Simulation summary

* Ni(H2PO4)2·2H2O [P21/c]: r2SCAN+U+rVV10 vibrational free energy F_vib at T = 50 K 174 meV per atom, vibrational free energy F_vib at T = 100 K 173 meV per atom, vibrational free energy F_vib at T = 200 K 167 meV per atom, vibrational free energy F_vib at T = 298 K 157 meV per atom, vibrational free energy F_vib at T = 600 K 102 meV per atom, vibrational free energy F_vib at T = 1000 K -12 meV per atom
* Ni5Y2B4 [C2/m]: DFT-r2SCAN resistivity × MFP, worst axis 26.1 ×10⁻¹⁶ Ω m²
* Y5Pd2Sb [I4/mcm]: DFT-r2SCAN CIELAB lightness L* 74, color coordinate a* 2, CIELAB yellow-blue coordinate b* 17, colour coordinate C* (CIELAB) 17
* alpha-SrSiO3 [C2/c], strontium vacancy hopping, ion charge: 2, path: the easiest: r2SCAN on a learned potential's paths barrier height for migration 1.58 eV
* MgCdSi2P4 [I-4], +2.4% biaxial strain in the (001) plane: PET-MAD-S 1.6 (machine-learned potential) lowest optical phonon frequency at Γ (imaginary shown as negative) 93.14 cm-1
* α-CrCdO4: r2SCAN shifted to the HSE06 gap energy at which direct absorption first reaches 1 per micrometre 3.55 eV, theoretical blueshift of the absorption onset from the bandgap 0.02 eV, energy at which direct absorption first reaches 10 per micrometre 4.04 eV, direct optical absorption coefficient α at λ = 589 nm 0.00 per μm, maximum theoretical PV efficiency for a 0.5-micrometer-thick absorber (direct absorption only) 1.0 %
* VLiO2 [C2/m], temperature: 300: DFT-HSE06 (remark: without scattering by spins) largest principal value of the lattice thermal conductivity tensor at 300 K (HSE06, phonon BTE) 12.29 W/(m K), direction-averaged LTC in the isotopically pure limit at 300 K (phonon BTE at the HSE06 level) 9.68 W/(m K), HSE06 lattice thermal conductivity in the a direction at 300 K from the phonon BTE 11.41 W/(m K), HSE06 phonon thermal conductivity in the b direction at 300 K from Boltzmann transport theory 12.29 W/(m K), HSE06 lattice thermal conductivity κ_lat in the c direction at 300 K from the phonon Boltzmann equation 5.73 W/(m K)
* Mg3ZnO4 [Cm]: DFT-r2SCAN (remark: without LO-TO splitting) highest phonon wavenumber at q = 0 (without LO–TO splitting) 555 cm-1
* ZrSHCl [R3m]: DD-RSH-CAM theoretical largest energy gap near the Fermi level 3.289 eV, theoretical gap between the highest occupied and lowest unoccupied levels 3.289 eV
* BaRhBN [P4/nmm]: DFT-r2SCAN imaginary part of the interband dielectric function at 3 eV 8.3, imaginary part of the interband dielectric function at 5 eV 4.1
* C12H12N2O7 [P21212]: DFT-HSE06 theoretical minimum vertical gap between the valence and conduction bands 4.35 eV, theoretical energy gap including spin-orbit interaction 3.92 eV
* Pd6Al5 [Immm]: DFT-r2SCAN optical reflectivity R at 450 nm 39 %, optical reflectivity R at 550 nm 59 %, optical reflectivity R at 633 nm 71 %, optical reflectivity R at 650 nm 73 %
* BiRhSe [Pbca], temperature: 600, bands: hse06, carriers: electrons, doping: 19: AMSET without the carriers' screening of phonons (r2SCAN's bands fitted to HSE06's, with spin-orbit coupling) electron mobility at 600 K (AMSET) 179 cm² V⁻¹ s⁻¹, AMSET electron mobility along the second-best axis at 600 K 179 cm² V⁻¹ s⁻¹, fraction of electron scattering due to polar phonons in the pure crystal at 600 K 91 %, inverse electron lifetime due to polar phonons in the impurity-free crystal at 600 K 21.2 per ps, AMSET carrier mobility at an n-type doping level of 10¹⁹ cm⁻³ and T = 600 K 142 cm² V⁻¹ s⁻¹, n-type electrical conductivity from AMSET at a carrier density of 10¹⁹ cm⁻³ and T = 600 K 228 S/cm
* Sr7H12Cl2 [P-6]: DFT-r2SCAN electron effective mass m_n* (density of states) 7.3 m0, N_c at 300 K 5e+20 cm^-3, energy distance from the lowest conduction band to the next 0.04 eV, hole effective mass 4.5 m0, m_dh* 7.8 m0, N_v at 300 K 5.5e+20 cm^-3
* SrAs2O4 [C2/m]: r2SCAN+rVV10 E_f -1.95 eV/atom
* TlSi3BO8 [P-1]: DFT-r2SCAN electron effective mass m_n* (density of states) 5.3 m0, N_c at 300 K 3.1e+20 cm^-3, energy distance from the lowest conduction band to the next 0.81 eV, hole effective mass 5.8 m0, m_dh* 6.8 m0, N_v at 300 K 4.5e+20 cm^-3